Calculated properties

compound & symmetry & case & functional & remark & result & experimental value \\
\hline
P42/mnm GeO2(100) on I4/mmm Sr2ZnN2(001) & - & - & r2SCAN+rVV10 & - & work per unit area to separate the interface into two free surfaces 0.88 J/m2; minimum atom–atom distance between film and substrate 2.57 angstrom; interface dipole potential 3.37 eV & - \\
Mn6Te5S & R32 & - & MS1 & not the ground state; doubtful: it relaxed to a cell whose proportions differ from the given one's by over 8% & magnetic moment 2.46 Bohr magnetons per atom & - \\
C6H4Cl3N & P21 & - & r2SCAN+rVV10 & - & shortest H–N bond length 1.01 angstrom; shortest C–H bond length 1.08 angstrom; shortest C–N bond length 1.37 angstrom; shortest C–C distance 1.38 angstrom; shortest C–Cl bond length 1.73 angstrom & - \\
glassy ZrSi (atomic ratio Zr:Si = 68:32) & - & - & r²SCAN & a learned potential made the glass; this method failed its lab check & thermal conductivity (electronic + lattice) at 300 K 4.18 W/m·K; charge-carrier thermal conductivity at 300 K 3.67 W/m·K; lattice component of the thermal conductivity at 300 K 0.51 W/m·K & - \\
BiAsSe$_3$ & P2$_1$/m & free carriers (electrons) & HSE06 with spin–orbit coupling & - & maximum power factor divided by relaxation time at 300 K with a Seebeck coefficient magnitude of at least 100 μV/K 5.6 ×10¹⁰ W/(m K² s) & - \\
Y$_2$BaO$_4$ & Cmcm & - & r²SCAN & - & average phonon frequency of the Ba atoms 111 cm-1; average phonon frequency of the Y atoms 189 cm-1; average phonon frequency of the O atoms 357 cm-1 & - \\
PuLaRbBr$_6$ & P$\bar{3}$1c & - & r2SCAN+U & - & La magnetic moment 0.06 μ_B; Pu magnetic moment 5.53 μ_B & - \\
Hg$_5$ZnSe$_4$Te$_2$ & P3m1 & - & r²SCAN & - & lowest zone-centre optic mode frequency (negative when imaginary) 14.07 cm-1 & - \\
TlGeIBr$_2$ & Cm & - & r2SCAN with spin–orbit coupling & - & magnitude of the valence-band spin splitting 3 meV; linear spin-splitting coefficient for holes 0.28 eV Å; energy separation of the spin-split conduction bands 53 meV & - \\
NbCuO$_3$ & C2/m & Ru on the Cu site & r2SCAN, against HSE06's band edges & - & donor ionization energy 0.97 eV; acceptor ionization energy 1.69 eV; energy separation between the deepest defect level and the nearest band edge 1.01 eV; defect-related photoluminescence (PL) peak energy 0.86 eV; classical carrier capture barrier ΔE$_b$ 0.56 eV & - \\
chalcopyrite MnGeAs$_2$ & - & - & revPBE & - & unit-cell parameter a 5.875 angstrom; unit cell dimension c 11.256 angstrom & - \\
Ag$_2$KTe$_2$ & I4/mmm & - & r2SCAN+rVV10 & - & magnetic moment 0.00 Bohr magnetons per atom & - \\
SbO$_2$F & Cc & hole-type charge carriers & HSE06 with spin–orbit coupling & The holes are so heavy that they may hop rather than move in bands, which the calculation assumes & maximum S²σ/τ at 300 K 17 ×10¹⁰ W/(m K² s); maximum S²σ/τ at 600 K 21 ×10¹⁰ W/(m K² s); maximum S²σ/τ at 900 K 20 ×10¹⁰ W/(m K² s) & - \\
PdTe(10$\bar{1}$0)/ZnGa$_2$O$_4$(110) & - & - & r2SCAN+rVV10 & this method failed a lab check: work of separation & work per unit area to separate the interface into two free surfaces 0.903 J/m2 & - \\
Cr$_3$AmB$_4$O$_{12}$ & C2 & - & r2SCAN+U shifted to the HSE06 gap & - & direct absorption onset at α = 1 μm⁻¹ 3.34 eV; calculated absorption onset relative to the band gap 0.00 eV; direct absorption onset at α = 10 μm⁻¹ 5.97 eV; α$_{direct}$ at λ = 589 nm 0.00 per μm; η$_{max}$ of an ideal 0.5 μm thick solar cell (direct transitions only) 1.5 % & - \\
hexagonal Y4MnOS6 & P6_3mc, no. 186 & - & r²SCAN & - & largest phonon frequency in the Brillouin zone 462 cm-1; highest longitudinal-optic mode frequency at the Brillouin zone centre 462 cm-1 & - \\
V$_3$CaO$_4$ & Pmma & - & r2SCAN+U & - & magnetic moment 0.00 Bohr magnetons per atom & - \\
SbTe & P$\bar{3}$m1 & - & r2SCAN+rVV10 & - & compression modulus 33 GPa & - \\
Pt$_8$Co$_2$Mn & C2/m & -1% biaxial strain in the (100) plane & PBEsol+DMFT & - & largest persistent d-electron local moment in the paramagnet 3.780 μ_B; largest instantaneous d-shell magnetic moment 3.910 μ_B & - \\
Cs5GeP3 & Pnma & - & r2SCAN+rVV10 shifted to the HSE06 gap & - & refractive index at 589 nm for light polarized along a 3.08; refractive index n$_b$ at 589 nm 2.38; refractive index for 589 nm light polarised parallel to the c-axis 3.21 & - \\
GaRh$_2$Hf & I4/mmm & Ni on the Rh site, 1 in 16 & GGA-PBEsol & - & substitution energy 0.98 eV & - \\
K3Sc3TeSe5 & Cm & - & TM & doubtful & conduction-band effective mass 0.65 m0 & - \\
MoNpNa$_2$O$_6$ & P2$_1$/c & - & HSE & - & calculated smallest direct gap 1.71 eV & - \\
antifluorite Be$_2$C & - & - & vdW-DF2 & - & isotropic shear modulus 216 GPa; polycrystalline Young's modulus E 473 GPa; polycrystalline Poisson's ratio ν 0.0934; C$_{11}$ 561 GPa; C$_{12}$ 10.5 GPa; C$_{13}$ 10.5 GPa & Young's modulus 313.81 GPa (293 K), Poisson's ratio 0.1 (ceramic, 298 K, hot pressed, 92% dense, 90-96% pure) \\